La2RhSi3 [P6/mmm] was studied in r2SCAN, where its Drude plasma frequency equals 2.64 eV, its v<sub>F</sub>,rms equals 4.23 ×10⁵ m/s, its ρλ equals 31.8 ×10⁻¹⁶ Ω m², its minimum unscreened plasma frequency equals 2.60 eV, its ω<sub>p</sub>,max equals 2.71 eV and its ρλ product along the best axis equals 25.9 ×10⁻¹⁶ Ω m².

triclinic intermetallic Nb<sub>3</sub>Cr<sub>2</sub>In [P-1] was studied in r2SCAN, where its formation enthalpy equals 0.02 eV atom⁻¹.

Within r2SCAN+U, CuCrRuO6 [Cc] is found to have a volume of 10.3 Å^3/atom.

cubic manganese rhodium bismuth antimonide Mn<sub>4</sub>Rh<sub>4</sub>BiSb<sub>3</sub> [P-43m] was studied in SevenNet-l3i5 (machine-learned potential), where its volume equals 19.4 Å^3/atom.